compound & space group & case & method & remark & result \\
\hline
MgZnTe2 & I-42d & at 300 K & r2SCAN+rVV10 & - & cubic anharmonicity of the forces at classical thermal amplitudes as a percentage of the harmonic term 22; percent 4-phonon contribution to τ⁻¹ of heat-carrying phonons 20; 100 × κ$_{C}$/(κ$_{P}$ + κ$_{C}$) 1 \\
ZrSnS4 & P-4m2 & -1% uniaxial strain along [001] & PET-MAD-S 1.6+D3(BJ) (machine-learned potential) & - & strain energy 0.386 meV per atom; uniaxial stress σ (positive in tension) -0.516 GPa \\
cubic CuI(100)/cubic GaSb(100) interface, coincidence cell 2 & - & - & r2SCAN+rVV10 & - & shortest interfacial contact distance 2.48 Å \\
film of cubic Si(110) on tetragonal SnO$_{2}$(110) & - & - & r2SCAN+rVV10 with HSE06 band edges & - & E$_{v}$(film) - E$_{v}$(substrate) 2.80 eV; E$_{c}$(film) - E$_{c}$(substrate) 1.06 eV \\
Al2SiSe & I-42d & - & Meep, on r2SCAN with the gap of HSE06 & - & wire-grid polarizer extinction ratio at 193 nm 19.7 dB; pass-axis transmittance of the wire grid at 193 nm 33 % \\
ZnSeTe (50% Te)–HgZnSe (56.25% Hg) heterointerface grown on MgS$_{0.1875}$Se$_{0.8125}$(001) & - & - & HSE06 with spin–orbit coupling & - & E$_{c}$(second layer) - E$_{c}$(first layer) -1.427 eV; E$_{v}$(first layer) - E$_{v}$(second layer) 0.174 eV; computed E$_{g}$(first layer) 1.942 eV; computed E$_{g}$(second layer) 0.689 eV \\
hexagonal Cd(0001)/hexagonal AlN(10-10) interface & - & - & r2SCAN+rVV10 & this method failed a lab check: work of separation & work of separation per unit area 1.35 J/m^2 \\
NiAs-type CrSe & - & - & DFT-r2SCAN & - & mean vibrational wavenumber of the Cr sublattice 155 cm⁻¹; mean vibrational wavenumber of the Se sublattice 130 cm⁻¹ \\
Pt$_{2}$Si(101) (ThH2 structure) with a Pt$_{3}$Sn(111) overlayer & - & - & r2SCAN+rVV10 & - & interface separation energy 2.60 J/m^2; adhesion energy W$_{ad}$ (capped at twice the metal's surface energy) 2.60 J/m^2; contact angle (CA) 58 deg; interface spacing 2.08 Å \\
ScSi in contact with Si(001), with Ge segregated at the interface & - & - & r2SCAN with HSE06 band edges & this method failed its lab check & n-type Schottky barrier 0.25 eV; p-type Schottky barrier 0.86 eV \\
trigonal Se & P3121 & - & r2SCAN and r2SCAN+rVV10 & signs depend on the cell's orientation & r$_{11}$^ion -1.88 pm/V; r$_{41}$^ion 0.02 pm/V \\
AlMnCoO$_{4}$ & P4$_{1}$22 & - & r2SCAN+U shifted to the HSE06 gap & - & computed excess of the optical onset over the energy gap 0.30 eV; photon energy at which the direct absorption coefficient reaches 10 μm⁻¹ 3.47 eV; optical absorption coefficient for vertical transitions at a wavelength of 589 nm 0.34 per μm; ideal solar cell efficiency for a 0.5 μm thick absorber with direct absorption only 16.0 % \\